{"compound": "Ag2 Al2 Ni1 Rh1 Ti2", "space_group": "F222", "method": "rev-vdW-DF2", "remark": "doubtful: it includes the strain energy of another functional's geometry", "energy relative to the ordered P4̄m2 structure [meV per atom]": 76.73}